formula & symmetry & method & remark & magnetic moment per formula unit [μB] \\
\hline
SmPtGeBr$_7$ & Cmcm, no. 63 & r²SCAN+rVV10 & 4f moments left out & 0.00 \\
Al5SnAs3Te & Cm & DFT (r2SCAN) & - & 0.00 \\
CaSb$_2$O$_4$ & C2/m, no. 12 & r²SCAN+rVV10 & - & 0.00 \\
CsSn$_2$As$_3$ & P$\bar{4}$m2, no. 115 & hybrid DFT (HSE06) & - & 0.00 \\
Y12Co5Bi & Immm & DFT (r2SCAN) & - & 0.00 \\
lanthanum dialuminide & P6$_3$/mmc, no. 194 & DFT (r2SCAN) & - & 0.00 \\
rutile iron(II) fluoride & - & r²SCAN+rVV10 & - & 0.00 \\
Li2Fe3O4(AsO4) & Imm2 & r²SCAN+U & - & 5.00 \\
CuNiF$_8$ & P2/c, no. 13 & DFT (r2SCAN) & - & 0.00 \\
RhSeCl & C2/m, no. 12 & r²SCAN+rVV10 & - & 0.00 \\
KSbTeO$_6$ & P$\bar{3}$1c, no. 163 & DFT (r2SCAN) & - & 0.00 \\
Cu$_2$CrSiS$_4$ & I$\bar{4}$2m, no. 121 & DFT (r2SCAN) & - & 0.00 \\
Rb$_4$Ni$_3$ZnF$_{12}$ & Im$\bar{3}$m, no. 229 & DFT (r2SCAN) & another spin order may be lower & 2.0 \\
VCr$_2$P$_3$ & P6$_3$/mcm, no. 193 & DFT (r2SCAN) & - & 0.00 \\
SrLaBiTe & P4/mmm, no. 123 & r²SCAN+rVV10 & - & 0.00 \\
Mo$_2$TcGe$_3$Si$_3$ & Cmme, no. 67 & DFT (r2SCAN) & - & 0.00 \\
Pd$_6$P & P4/mmm, no. 123 & DFT (r2SCAN) & - & 0.00 \\
Rh$_6$Hg$_2$B & P$\bar{3}$m1, no. 164 & DFT (r2SCAN) & - & 0.00 \\
SnSi$_{23}$O$_{48}$ & C2, no. 5 & DFT (r2SCAN) & - & 0.00 \\
HoPd2Pb & P63/mmc & DFT (r2SCAN) & 4f moments left out & 0.00 \\
CsCeCdSe$_3$ & Cmcm, no. 63 & DFT (r2SCAN) & - & 1.00 \\
Ti$_4$Ni$_3$Pd$_9$ & Amm2, no. 38 & DFT (r2SCAN) & - & 0.00 \\
ScSbSe3 & R3m & optB86b-vdW & - & 0.00 \\
TiInB & Cm, no. 8 & DFT (r2SCAN) & - & 0.00 \\